Simulation summary

Within QSGW with the vertex, Ba2N2Zn (space group I4/mmm, no. 139) is found to have a quasiparticle band gap from QSGW including vertex corrections of 1.90 eV and a vertex-corrected QSGW direct band gap of 1.98 eV.